{"formula": "Ra2SrUO6", "sg": "P21/c", "xc": "r2SCAN", "convex hull distance ΔE_hull [meV per atom]": 0.0, "cohesion energy [eV atom⁻¹]": 6.01, "ρ_calc [g/cm³]": 8.04, "formation energy per atom including spin-orbit coupling [eV atom⁻¹]": -3.311}
{"formula": "SnCuYS3", "sg": "Pnma, No. 62", "xc": "r2SCAN", "convex hull distance ΔE_hull [meV per atom]": 46, "cohesion energy [eV atom⁻¹]": 4.55, "ρ_calc [g/cm³]": 4.78, "formation energy per atom including spin-orbit coupling [eV atom⁻¹]": -1.184}
{"formula": "C11H9N3O4", "sg": "P21/m", "xc": "r2SCAN+rVV10", "convex hull distance ΔE_hull [meV per atom]": 232, "cohesion energy [eV atom⁻¹]": 5.17, "ρ_calc [g/cm³]": 1.64}
{"formula": "Pm2LaRb3Te6", "sg": "C2/m, No. 12", "xc": "r2SCAN+rVV10", "remark": "4f levels left out", "convex hull distance ΔE_hull [meV per atom]": 1, "ρ_calc [g/cm³]": 5.14}
{"formula": "ScBiTe3", "sg": "R3m, No. 160", "xc": "r2SCAN+rVV10", "convex hull distance ΔE_hull [meV per atom]": 23, "cohesion energy [eV atom⁻¹]": 3.69, "ρ_calc [g/cm³]": 6.55, "formation energy per atom including spin-orbit coupling [eV atom⁻¹]": -0.792}
{"formula": "CsMnCmSe3", "sg": "Cmcm, No. 63", "xc": "r2SCAN+rVV10", "convex hull distance ΔE_hull [meV per atom]": 0.0, "cohesion energy [eV atom⁻¹]": 4.37, "ρ_calc [g/cm³]": 5.99, "M_tot [μB per formula unit]": 0.00, "formation energy per atom including spin-orbit coupling [eV atom⁻¹]": -1.616}
{"formula": "C2H2Cl2N2PbS2", "sg": "P212121, No. 19", "xc": "r2SCAN+rVV10", "convex hull distance ΔE_hull [meV per atom]": 212, "cohesion energy [eV atom⁻¹]": 4.10, "ρ_calc [g/cm³]": 3.53, "formation energy per atom including spin-orbit coupling [eV atom⁻¹]": -0.289}
{"formula": "TlPu2Cl6", "sg": "C2/m", "xc": "r2SCAN+U", "convex hull distance ΔE_hull [meV per atom]": 57, "ρ_calc [g/cm³]": 4.82}
{"formula": "PdCuSrF6", "sg": "P312, No. 149", "xc": "r2SCAN", "convex hull distance ΔE_hull [meV per atom]": 66, "cohesion energy [eV atom⁻¹]": 4.12, "ρ_calc [g/cm³]": 4.57}
{"formula": "VP2O7", "sg": "P-1, No. 2", "xc": "r2SCAN+U", "convex hull distance ΔE_hull [meV per atom]": 0.0, "ρ_calc [g/cm³]": 2.71}
{"formula": "Ba2VSe4", "sg": "P21/m", "xc": "r2SCAN+rVV10", "convex hull distance ΔE_hull [meV per atom]": 3, "cohesion energy [eV atom⁻¹]": 4.63, "ρ_calc [g/cm³]": 5.06}
{"formula": "C12H7Cl3", "sg": "Cc, No. 9", "xc": "r2SCAN+rVV10", "convex hull distance ΔE_hull [meV per atom]": 190, "cohesion energy [eV atom⁻¹]": 5.17, "ρ_calc [g/cm³]": 1.68}
{"formula": "K2Hg3Ge2Se8", "sg": "Aea2", "xc": "r2SCAN+rVV10", "convex hull distance ΔE_hull [meV per atom]": 0.0, "cohesion energy [eV atom⁻¹]": 2.85, "ρ_calc [g/cm³]": 5.63, "formation energy per atom including spin-orbit coupling [eV atom⁻¹]": -0.599, "lab value": "K2Hg3Ge2Se8 (orthorhombic): density 5.659 g/cm³ (from X-ray cell)"}
{"formula": "MgAs2O4", "sg": "P42/mbc, No. 135", "xc": "r2SCAN", "convex hull distance ΔE_hull [meV per atom]": 0.0, "cohesion energy [eV atom⁻¹]": 4.51, "ρ_calc [g/cm³]": 4.04}
{"formula": "YPm3Na4S8", "sg": "R-3m, No. 166", "xc": "r2SCAN", "convex hull distance ΔE_hull [meV per atom]": 3, "ρ_calc [g/cm³]": 3.81}
{"formula": "ScBiO3", "sg": "R3c, No. 161", "xc": "r2SCAN", "convex hull distance ΔE_hull [meV per atom]": 27, "cohesion energy [eV atom⁻¹]": 5.51, "ρ_calc [g/cm³]": 7.27, "formation energy per atom including spin-orbit coupling [eV atom⁻¹]": -2.451}
{"formula": "Cs2CuBr4", "sg": "Pnma", "xc": "r2SCAN+U+rVV10", "convex hull distance ΔE_hull [meV per atom]": 5, "ρ_calc [g/cm³]": 4.26}
{"formula": "KZrPS5", "sg": "C2/m", "xc": "r2SCAN+rVV10", "convex hull distance ΔE_hull [meV per atom]": 0.0, "cohesion energy [eV atom⁻¹]": 4.42, "ρ_calc [g/cm³]": 2.57}
{"formula": "NbTlOI4", "sg": "C2, No. 5", "xc": "r2SCAN+rVV10", "convex hull distance ΔE_hull [meV per atom]": 0.0, "cohesion energy [eV atom⁻¹]": 3.62, "ρ_calc [g/cm³]": 6.03, "formation energy per atom including spin-orbit coupling [eV atom⁻¹]": -1.048}
{"formula": "AuCa2N", "sg": "R3m, No. 160", "xc": "r2SCAN", "convex hull distance ΔE_hull [meV per atom]": 24, "cohesion energy [eV atom⁻¹]": 3.99, "ρ_calc [g/cm³]": 6.01, "formation energy per atom including spin-orbit coupling [eV atom⁻¹]": -0.872}
{"formula": "TiPaNaO5", "sg": "C2/c, No. 15", "xc": "r2SCAN", "convex hull distance ΔE_hull [meV per atom]": 73, "cohesion energy [eV atom⁻¹]": 6.59, "ρ_calc [g/cm³]": 4.82, "formation energy per atom including spin-orbit coupling [eV atom⁻¹]": -3.309}
{"formula": "Bi3WO7", "sg": "C2", "xc": "r2SCAN+U", "convex hull distance ΔE_hull [meV per atom]": 80, "ρ_calc [g/cm³]": 9.38}
{"formula": "Tl2CeCu2Se4", "sg": "C2/m", "xc": "r2SCAN+rVV10", "convex hull distance ΔE_hull [meV per atom]": 0.0, "cohesion energy [eV atom⁻¹]": 4.01, "ρ_calc [g/cm³]": 7.41, "formation energy per atom including spin-orbit coupling [eV atom⁻¹]": -0.856}
{"formula": "CuCaP2O7", "sg": "P-1, No. 2", "xc": "r2SCAN", "convex hull distance ΔE_hull [meV per atom]": 12, "cohesion energy [eV atom⁻¹]": 5.37, "ρ_calc [g/cm³]": 3.62}
{"formula": "ZnNa2Se2", "sg": "Ibam, No. 72", "xc": "r2SCAN", "convex hull distance ΔE_hull [meV per atom]": 6, "cohesion energy [eV atom⁻¹]": 2.85, "ρ_calc [g/cm³]": 3.79}
{"formula": "LaYO3", "sg": "C2", "xc": "r2SCAN", "convex hull distance ΔE_hull [meV per atom]": 29, "cohesion energy [eV atom⁻¹]": 7.06, "ρ_calc [g/cm³]": 5.51}
{"formula": "C11H13BrN2O2", "sg": "P21, No. 4", "xc": "r2SCAN+rVV10", "convex hull distance ΔE_hull [meV per atom]": 155, "cohesion energy [eV atom⁻¹]": 4.81, "ρ_calc [g/cm³]": 1.69}
{"formula": "FePS3", "sg": "P-1, No. 2", "xc": "r2SCAN+rVV10", "convex hull distance ΔE_hull [meV per atom]": 9, "cohesion energy [eV atom⁻¹]": 3.96, "ρ_calc [g/cm³]": 3.16, "lab value": "FePS3 (C2/m): density 3.1 g/cm³ (X-ray density, X-ray diffraction)"}
{"formula": "C16H13BrFN3O2S", "sg": "P-1, No. 2", "xc": "r2SCAN+rVV10", "convex hull distance ΔE_hull [meV per atom]": 343, "cohesion energy [eV atom⁻¹]": 4.95, "ρ_calc [g/cm³]": 1.70}
{"formula": "Cs3Cd2MnBr9", "sg": "P-3m1", "xc": "r2SCAN+U+rVV10", "convex hull distance ΔE_hull [meV per atom]": 20, "ρ_calc [g/cm³]": 4.77}
{"formula": "PuNaK2F8", "sg": "I4/mmm, No. 139", "xc": "r2SCAN+U", "convex hull distance ΔE_hull [meV per atom]": 16, "ρ_calc [g/cm³]": 4.44}
{"formula": "Ca4O3(OH)2", "sg": "P-3m1", "xc": "r2SCAN+rVV10", "convex hull distance ΔE_hull [meV per atom]": 11, "cohesion energy [eV atom⁻¹]": 5.24, "ρ_calc [g/cm³]": 3.02}